Computed values

Q: What does r2SCAN with HSE06 band edges give for a Cu-site vacancy in CuCdGaS$_3$ [Cm] (at the chemical potential limit most favorable to the defect) (remark: further charges may be stable)?
A: The formation energy with Fermi level at valence band top (charge 0) is 0.55 eV and the formation energy with Fermi level at valence band top (charge -1) is 0.74 eV.

Task: estimate the r2SCAN with HSE06 band edges result for Cl substituting for S in Ta$_2$Ni$_3$S$_8$ [Pbam] (Wyckoff site 4h, x = 0.08, y = 0.36, z = 0.5, growth conditions giving the lowest defect formation energy) (remark: further charges may be stable).
Answer: formation energy with Fermi level at valence band top (charge +1) -0.25 eV

Q: What does r2SCAN+rVV10 with HSE06 band edges give for Al on Be's site in Ag2BeSnSe4 [I-42m] (in the growth that favours it most) (remark: further charges may be stable)?
A: The formation energy with Fermi level at valence band top (charge +1) is -0.21 eV.

Q: What does r2SCAN+rVV10 with HSE06 band edges give for O substituting for S in AuPS$_4$ [P$\bar{1}$] (2i, frac. coords. 0.19 0.77 0.48, growth conditions minimizing the defect's E$_{form}$)?
A: The formation energy with Fermi level at valence band top (charge 0) is 0.99 eV, the formation energy with Fermi level at valence band top (charge -1) is 2.84 eV and the formation energy with Fermi level at valence band top (charge -2) is 4.90 eV.

Task: estimate the r2SCAN with HSE06 band edges result for Li substituting for Mg in Mg$_2$HgZnS$_4$ [I$\bar{4}$2m] (at the chemical potential limit most favorable to the defect) (remark: further charges may be stable).
Answer: formation energy with Fermi level at valence band top (charge +1) 0.41 eV and formation energy with Fermi level at valence band top (charge -1) 1.74 eV

Task: estimate the r2SCAN+rVV10 with HSE06 band edges result for N substituting for As in Ge$_2$SiAs$_3$ [C2/m] (4i, frac. coords. 0.34 0 0.33, growth conditions minimizing the defect's E$_{form}$).
Answer: formation energy with Fermi level at valence band top (charge 0) 2.42 eV

Q: What does r2SCAN with HSE06 band edges give for a Cu antisite on the vanadium site in Cu$_3$VTe$_3$S [R3m] (at the chemical potential limit most favorable to the defect)?
A: The formation energy with Fermi level at valence band top (charge -3) is 3.75 eV and the formation energy with Fermi level at valence band top (charge -4) is 5.18 eV.

Task: estimate the r2SCAN with HSE06 band edges result for a Mg-site vacancy in MgAs$_4$ [P4$_1$2$_1$2] (at the chemical potential limit most favorable to the defect) (remark: further charges may be stable).
Answer: formation energy with Fermi level at valence band top (charge 0) 2.37 eV, formation energy with Fermi level at valence band top (charge -1) 2.53 eV and formation energy with Fermi level at valence band top (charge -2) 3.02 eV

Task: estimate the r2SCAN+rVV10 with HSE06 band edges result for interstitial S in Mg3Se2S [Cc] (in the growth that favours it most) (remark: further charges may be stable).
Answer: formation energy with Fermi level at valence band top (charge 0) 1.84 eV, formation energy with Fermi level at valence band top (charge -1) 5.05 eV and formation energy with Fermi level at valence band top (charge -2) 7.84 eV

Q: What does r2SCAN+rVV10 with HSE06 band edges give for Se vacancy in Ge4Se3S [P-1] (site 2i at 0.3 0.3 0.35, in the growth that favours it most) (remark: further charges may be stable)?
A: The formation energy with Fermi level at valence band top (charge +2) is 0.95 eV, the formation energy with Fermi level at valence band top (charge +1) is 1.61 eV, the formation energy with Fermi level at valence band top (charge 0) is 1.88 eV, the formation energy with Fermi level at valence band top (charge -1) is 2.69 eV and the formation energy with Fermi level at valence band top (charge -2) is 3.59 eV.

Task: estimate the r2SCAN with HSE06 band edges result for a Mg-site vacancy in inverse spinel Mg$_2$SnO$_4$ [Imma] (4c site (0.25, 0.25, 0.25), most favorable growth conditions for this defect).
Answer: formation energy with Fermi level at valence band top (charge +2) 4.04 eV, formation energy with Fermi level at valence band top (charge 0) 4.92 eV, formation energy with Fermi level at valence band top (charge -1) 5.79 eV and formation energy with Fermi level at valence band top (charge -2) 8.50 eV

Q: What does r2SCAN+rVV10 with HSE06 band edges give for Bi vacancy in BiIn3S4 [Cc] (in the growth that favours it most) (remark: further charges may be stable)?
A: The formation energy with Fermi level at valence band top (charge +1) is -0.23 eV, the formation energy with Fermi level at valence band top (charge -1) is 1.75 eV and the formation energy with Fermi level at valence band top (charge -2) is 3.62 eV.

Q: What does r2SCAN+rVV10 with HSE06 band edges give for Cr substituting for Sn in MgGa$_2$SnAs$_4$ [I$\bar{4}$2m] (at the chemical potential limit most favorable to the defect) (remark: further charges may be stable)?
A: The formation energy with Fermi level at valence band top (charge +1) is 2.11 eV, the formation energy with Fermi level at valence band top (charge 0) is 1.70 eV, the formation energy with Fermi level at valence band top (charge -1) is 2.23 eV and the formation energy with Fermi level at valence band top (charge -2) is 3.63 eV.

Q: What does r2SCAN+rVV10 with HSE06 band edges give for Sn substituting for In in LaInGeS$_4$ [P2$_1$] (at the chemical potential limit most favorable to the defect)?
A: The formation energy with Fermi level at valence band top (charge +1) is -1.05 eV and the formation energy with Fermi level at valence band top (charge -1) is 1.60 eV.

Task: estimate the r2SCAN with HSE06 band edges result for a W interstitial in diamond cubic Si (at the chemical potential limit most favorable to the defect).
Answer: formation energy with Fermi level at valence band top (charge +1) 3.80 eV, formation energy with Fermi level at valence band top (charge 0) 4.25 eV, formation energy with Fermi level at valence band top (charge -1) 5.55 eV and formation energy with Fermi level at valence band top (charge -2) 7.49 eV

Task: estimate the r2SCAN with HSE06 band edges result for a P-site vacancy in LaPS [Pnma] (at the chemical potential limit most favorable to the defect) (remark: further charges may be stable).
Answer: formation energy with Fermi level at valence band top (charge -1) 1.60 eV

Task: estimate the r2SCAN with HSE06 band edges result for H substituting for N in sinoite (Si$_2$ON$_2$) (at the chemical potential limit most favorable to the defect) (remark: further charges may be stable).
Answer: formation energy with Fermi level at valence band top (charge +2) -0.41 eV, formation energy with Fermi level at valence band top (charge +1) 2.02 eV, formation energy with Fermi level at valence band top (charge 0) 3.57 eV, formation energy with Fermi level at valence band top (charge -1) 8.65 eV, formation energy with Fermi level at valence band top (charge -2) 13.58 eV and formation energy with Fermi level at valence band top (charge -3) 20.67 eV

Task: estimate the r2SCAN+rVV10 with HSE06 band edges result for a Se antisite on the In site in AgIn$_5$Se$_8$ [P$\bar{4}$2m] (lattice site 4m, (x, y, z) = (0, 0.5, 0.25), growth environment most conducive to this defect).
Answer: formation energy with Fermi level at valence band top (charge +1) 1.00 eV, formation energy with Fermi level at valence band top (charge 0) 1.35 eV and formation energy with Fermi level at valence band top (charge -1) 2.09 eV

Task: estimate the r2SCAN+rVV10 with HSE06 band edges result for Sr on Pb's site in alpha-PbO [P4/nmm] (in the growth that favours it most).
Answer: formation energy with Fermi level at valence band top (charge 0) 0.71 eV

Q: What does r2SCAN with HSE06 band edges give for Nb substituting for W in WN$_2$ [Fd$\bar{3}$m] (equilibrated with the crystal's decomposition phases)?
A: The formation energy with Fermi level at valence band top (charge +1) is 2.57 eV, the formation energy with Fermi level at valence band top (charge 0) is 2.05 eV and the formation energy with Fermi level at valence band top (charge -1) is 2.39 eV.

Q: What does r2SCAN with HSE06 band edges give for vanadium substituting for Si in 3C-SiC (at the chemical potential limit most favorable to the defect) (remark: further charges may be stable)?
A: The formation energy with Fermi level at valence band top (charge +1) is 1.20 eV, the formation energy with Fermi level at valence band top (charge 0) is 2.60 eV and the formation energy with Fermi level at valence band top (charge -1) is 5.13 eV.

Task: estimate the r2SCAN with HSE06 band edges result for a Ca-site vacancy in Ca$_3$Al$_2$As$_4$ [C2/c] (8f (0.12, 0.37, 0.98), growth conditions giving the lowest defect formation energy).
Answer: formation energy with Fermi level at valence band top (charge 0) 1.91 eV, formation energy with Fermi level at valence band top (charge -1) 1.92 eV and formation energy with Fermi level at valence band top (charge -2) 1.98 eV

Task: estimate the r2SCAN with HSE06 band edges result for Sb on Se's site in BiRuSe [P21/c] (in the growth that favours it most).
Answer: formation energy with Fermi level at valence band top (charge 0) 0.98 eV and formation energy with Fermi level at valence band top (charge -1) 0.99 eV

Task: estimate the r2SCAN with HSE06 band edges result for Nd substituting for Sr in SrCuScSe$_2$S [Cmcm] (at the chemical potential limit most favorable to the defect) (remark: further charges may be stable).
Answer: formation energy with Fermi level at valence band top (charge +1) -0.58 eV and formation energy with Fermi level at valence band top (charge 0) 1.01 eV

Task: estimate the r2SCAN with HSE06 band edges result for vanadium substituting for Mg in T2-MgAl$_2$C$_2$ [P$\bar{3}$m1] (at the chemical potential limit most favorable to the defect).
Answer: formation energy with Fermi level at valence band top (charge +3) 0.72 eV, formation energy with Fermi level at valence band top (charge +2) 0.57 eV, formation energy with Fermi level at valence band top (charge +1) 0.68 eV, formation energy with Fermi level at valence band top (charge 0) 1.33 eV, formation energy with Fermi level at valence band top (charge -1) 4.07 eV and formation energy with Fermi level at valence band top (charge -2) 7.10 eV

Task: estimate the r2SCAN with HSE06 band edges result for an In interstitial in CaIn$_2$O$_4$ [Fd$\bar{3}$m] (at the chemical potential limit most favorable to the defect).
Answer: formation energy with Fermi level at valence band top (charge +3) -5.38 eV and formation energy with Fermi level at valence band top (charge 0) 4.30 eV

Task: estimate the r2SCAN with HSE06 band edges result for N substituting for O in Ti$_3$Sn$_7$O$_{20}$ [Cmmm] (Wyckoff site 4h, x = 0.19, y = 0, z = 0.5, growth conditions giving the lowest defect formation energy).
Answer: formation energy with Fermi level at valence band top (charge 0) 2.76 eV and formation energy with Fermi level at valence band top (charge -1) 4.75 eV

Q: What does r2SCAN with HSE06 band edges give for Cu on Li's site in beta-Li3PO4 [Pmn21] (site 2a at 0 0.16 0, in the growth that favours it most) (remark: further charges may be stable)?
A: The formation energy with Fermi level at valence band top (charge +2) is -2.27 eV, the formation energy with Fermi level at valence band top (charge +1) is -2.13 eV, the formation energy with Fermi level at valence band top (charge 0) is 0.45 eV, the formation energy with Fermi level at valence band top (charge -1) is 7.84 eV and the formation energy with Fermi level at valence band top (charge -2) is 15.08 eV.

Task: estimate the r2SCAN+rVV10 with HSE06 band edges result for a Ca-site vacancy in Sr$_2$CaP$_2$ [Ibam] (at the chemical potential limit most favorable to the defect) (remark: further charges may be stable).
Answer: formation energy with Fermi level at valence band top (charge +4) 1.20 eV, formation energy with Fermi level at valence band top (charge +3) 1.21 eV, formation energy with Fermi level at valence band top (charge +2) 1.33 eV, formation energy with Fermi level at valence band top (charge +1) 1.91 eV, formation energy with Fermi level at valence band top (charge 0) 2.08 eV and formation energy with Fermi level at valence band top (charge -2) 3.23 eV

Task: estimate the r2SCAN+rVV10 with HSE06 band edges result for a S interstitial in SrAu$_2$S$_2$ [I4$_1$/amd] (at the chemical potential limit most favorable to the defect) (remark: further charges may be stable).
Answer: formation energy with Fermi level at valence band top (charge 0) 1.27 eV, formation energy with Fermi level at valence band top (charge -1) 3.63 eV and formation energy with Fermi level at valence band top (charge -2) 5.35 eV

Q: What does r2SCAN+rVV10 with HSE06 band edges give for a H-site vacancy in CsSbH$_2$Cl$_8$ [P$\bar{1}$] (equilibrated with the crystal's decomposition phases)?
A: The formation energy with Fermi level at valence band top (charge +1) is -0.05 eV, the formation energy with Fermi level at valence band top (charge 0) is 1.47 eV and the formation energy with Fermi level at valence band top (charge -1) is 3.70 eV.

Q: What does r2SCAN with HSE06 band edges give for Cl substituting for O in Mg$_2$GeO$_4$ [Fd$\bar{3}$m] (at the chemical potential limit most favorable to the defect)?
A: The formation energy with Fermi level at valence band top (charge -1) is 8.06 eV.